1. tetragonal FeRhPd2 (space group No. 99): DFT-r2SCAN field gradient Vzz (Fe) -0.47 ×10²¹ V/m², field gradient's asymmetry (Fe) 0.00, field gradient Vzz (Rh) 1.47 ×10²¹ V/m², field gradient's asymmetry (Rh) 0.00
2. orthorhombic YRh3Si2 (space group No. 74): DFT-r2SCAN field gradient Vzz (Y) 4.95 ×10²¹ V/m², field gradient's asymmetry (Y) 0.60, field gradient Vzz (Si) -3.59 ×10²¹ V/m², field gradient's asymmetry (Si) 0.69